Computed values

Compound  Space group  System  Functional  Remark  Result
Si  -  (Al(Si) + Siᵢ) complex  r²SCAN  Al_Si–Si_i(+1) has rearranged away from the named sites  binding energy E_b (> 0 is attractive) for Al(Si)⁻ + Siᵢ²⁺ → (Al(Si)–Siᵢ)⁺ 1.88 eV
tetragonal MnNiAl₂  P4/mmm  -  r²SCAN  -  unscreened plasma frequency 6.11 eV; root-mean-square Fermi velocity 6.20 ×10⁵ m/s; resistivity–mean free path product (ρλ) 8.69 ×10⁻¹⁶ Ω m²; lowest Drude plasma frequency 5.65 eV; largest principal value of ω_p 6.95 eV; resistivity–mean free path product along the best axis 7.01 ×10⁻¹⁶ Ω m²